DFT results

| Crystal | Symmetry | Method | Remark | Result |
|---|---|---|---|---|
| L21 Ni2TiIn | - | revPBE | - | cell volume 234.7 Å³; number of formula units Z 4; volume per atom 14.67 Å³ |
| BiTlF6 | Fm-3m | GGA-PBEsol | - | cell volume V 683.8 Å³; number of atoms in the cell 32 |
| antiperovskite Sc3InN | Pm-3m | r2SCAN meta-GGA | - | conventional cell volume (5 atoms) 88.40 Å³ |
| Cd6S5Te | R3, No. 146 | GGA-PBEsol | - | unit cell volume (hexagonal axes) 942.5 Å³; number of formula units Z 3 |
| Ba2SbI | P4/mmm | PET-OMAD-S (machine-learned potential) | - | cell volume V (Z = 1) 170.1 Å³ |
| Bi3S4 | R-3m, No. 166 | optB86b-vdW | - | cell volume (hexagonal axes) 550.2 Å³; number of atoms in the cell 21 |
| CoZnSn2O6 | R3, No. 146 | r²SCAN+rVV10 | - | cell volume (hexagonal axes) 338.0 Å³; number of formula units Z 3 |
| LiSr3AlSb2Se2 | P2/m | r²SCAN+rVV10 | - | unit cell volume 519.3 Å³; number of formula units Z 2 |
| B19 TiAu | Pmma | MACE-MPA-0 (machine-learned potential) | - | unit cell volume (Z = 2) 68.06 Å³ |
| YGaTe3 | Cmc2_1, No. 36 | r²SCAN+rVV10 | - | unit cell volume (20 atoms) 679.7 Å³ |
| RbCdBr3 | Pnma, No. 62 | r2SCAN meta-GGA | - | unit cell volume 648.2 Å³; number of atoms in the cell 20; volume per atom 32.41 Å³ |
| PtAuAg2 | R3m, No. 160 | MACE-MPA-0 (machine-learned potential) | - | volume of the conventional unit cell (hexagonal axes, Z = 3) 206.0 Å³; volume per atom 17.17 Å³ |
| Mg5ZnO6 | C2/m, No. 12 | GGA-PBE | - | conventional cell volume 232.4 Å³; number of atoms in the cell 24; volume per atom 9.683 Å³ |
| α-Al2O3 | R-3c | r2SCAN meta-GGA | - | unit-cell volume (hexagonal axes, Z = 6) 255.0 Å³ |
| MgNi3Rh3P4 | P-6m2 | r2SCAN meta-GGA | - | conventional cell volume 140.4 Å³; number of formula units Z 1 |
| HfNb3S6 | R-3 | MACE-MPA-0 (machine-learned potential) | - | cell volume V (hexagonal axes, 60 atoms) 1291 Å³; volume per atom 21.52 Å³ |
| VMo2O6 | P42/mnm | r²SCANh | - | unit cell volume 191.0 Å³; number of formula units Z 2 |
| CaTiF6 | Fm-3m, No. 225 | PBEsol+U | - | unit cell volume (32 atoms) 561.5 Å³; volume per atom 17.55 Å³ |
| Mn2SiGe | P2_1, No. 4 | PET-OMat-S (machine-learned potential) | - | unit cell volume 100.5 Å³; number of atoms in the cell 8; volume per atom 12.56 Å³ |
| defect chalcopyrite CdAl2Te4 | I-4 | GGA-PBE | - | unit cell volume (14 atoms) 469.9 Å³ |
| Cu4Te2SeCl | I-42m | r²SCAN+rVV10 | - | cell volume (Z = 2) 349.3 Å³ |
| Li4H4SeSO10 | P1, No. 1 | MACE-MPA-0 (machine-learned potential) | - | unit cell volume (Z = 1) 231.2 Å³ |
| NaBiO2 | C2/c | GGA-PBE | - | cell volume (Z = 4) 257.2 Å³ |
| CuIn3P2Se2 | P-4m2, No. 115 | PET-OMAD-S (machine-learned potential) | - | unit cell volume 197.9 Å³; number of formula units Z 1 |
| CrAu2 | Fmmm | DFT-LDA | - | unit-cell volume (12 atoms) 184.5 Å³ |
| MoSSe | P-3m1, No. 164 | MACE-MPA-0+D3(BJ) (machine-learned potential) | - | unit-cell volume (6 atoms) 114.1 Å³ |
| MgHgZnTe3 | Cm | r²SCAN+D4 | - | conventional cell volume 384.9 Å³; number of formula units Z 2 |
| Ti3AgC | Cmcm, No. 63 | r2SCAN meta-GGA | - | unit cell volume 295.0 Å³; number of atoms in the cell 20; volume per atom 14.75 Å³ |
| BiSb3Se4Te2 | Pm | MACE-MPA-0+D3(BJ) (machine-learned potential) | - | cell volume (10 atoms) 285.1 Å³ |
| CuBr-IV | - | DFT-LDA | - | cell volume V 79.19 Å³; number of atoms in the cell 4 |
| Ba2IrPdIn4 | Amm2, No. 38 | r2SCAN meta-GGA | - | volume of the conventional unit cell 427.7 Å³; number of atoms in the cell 16 |
| CdGa2Se2 | R-3m, No. 166 | MS-PBEl | doubtful: it relaxed to a cell whose proportions differ from the given one's by over 8% | unit cell volume (hexagonal axes) 444.5 Å³; number of formula units Z 3 |